Calculated properties

Crystal & Space group & Theory & Result \\
\hline
Hf$_2$TaN$_3$ & Immm, orthorhombic & r2SCAN meta-GGA & formation energy per atom -1.59 eV atom⁻¹ \\
Ca$_4$GdO(BO$_3$)$_3$ (calcium gadolinium oxoborate) & Cm, monoclinic & AM05 & B$_0$ 100 GPa \\